DFT results

Calculations on trigonal GeO2 (10-10) deposited on face-centered cubic Pd (111) with r²SCAN+rVV10 (remark: an idealized interface; this method failed its lab check) yield an inverse interface capacitance 1/Ci (ions frozen) of -3.1 m²/F and an added EOT (electronic response only) of -1.1 Å.
Calculations on rhombohedral AlF3 (10-14) deposited on face-centered cubic Al (110) with r²SCAN+rVV10 (remark: an idealized interface; this method failed its lab check) yield an inverse interface capacitance 1/Ci (ions frozen) of -0.2 m²/F and an added EOT (electronic response only) of -0.1 Å.
Calculations on t-HfO2 (101) deposited on 1L-MoTe2 with r²SCAN+rVV10 (remark: an idealized interface; this method failed its lab check) yield an inverse interface capacitance 1/Ci (ions frozen) of 5.1 m²/F and an added EOT (electronic response only) of 1.8 Å.